{"formula": "Ba3SnCl2", "sg": "Immm", "case": "(001) surface, 13.7 Å film", "xc": "LDA", "surface electron affinity [eV]": 0.98}
{"formula": "PbZn4SiTeO10", "sg": "Pnma", "xc": "r2SCAN", "hydrostatic bulk modulus [GPa]": 116}